DFT results

Formula & Space group & Functional & ΔE_f [eV/atom] \\
\hline
Cu₂Ni₂AgAuIn₄ & #8 & HSE06 & -0.14 \\